According to DFT-r2SCAN, LiBa3SbO6 (R-3c) has an isochoric heat capacity (50 K) of 60 J/(mol K), an isochoric heat capacity (100 K) of 126 J/(mol K), an isochoric heat capacity (200 K) of 199 J/(mol K), an isochoric heat capacity (298 K) of 232 J/(mol K), an isochoric heat capacity (600 K) of 262 J/(mol K) and an isochoric heat capacity (1000 K) of 270 J/(mol K).
At the DFT-r2SCAN level, Mg4P6N12Te (No. 217) shows an isochoric heat capacity (50 K) of 32 J/(mol K), an isochoric heat capacity (100 K) of 106 J/(mol K), an isochoric heat capacity (200 K) of 242 J/(mol K), an isochoric heat capacity (298 K) of 338 J/(mol K), an isochoric heat capacity (600 K) of 481 J/(mol K) and an isochoric heat capacity (1000 K) of 536 J/(mol K).
According to r2SCAN+rVV10, Al2Ba3P4 (No. 15) has an isochoric heat capacity (50 K) of 65.7 J/(mol K), an isochoric heat capacity (100 K) of 126.9 J/(mol K), an isochoric heat capacity (200 K) of 185.4 J/(mol K), an isochoric heat capacity (298 K) of 204.3 J/(mol K), an isochoric heat capacity (600 K) of 218.7 J/(mol K) and an isochoric heat capacity (1000 K) of 222.3 J/(mol K).
At the DFT-r2SCAN level, TmN (Fm-3m) shows an isochoric heat capacity (50 K) of 8.6 J/(mol K), an isochoric heat capacity (100 K) of 20.4 J/(mol K), an isochoric heat capacity (200 K) of 34.6 J/(mol K), an isochoric heat capacity (298 K) of 41.4 J/(mol K), an isochoric heat capacity (600 K) of 47.4 J/(mol K) and an isochoric heat capacity (1000 K) of 49.0 J/(mol K).